Calculated properties

Task: estimate the r2SCAN+U result for hexagonal SrNiO3 (space group P63/mmc).
Answer: percent change of axes for 1 percent of volume (a) 0.37 and percent change of axes for 1 percent of volume (c) 0.26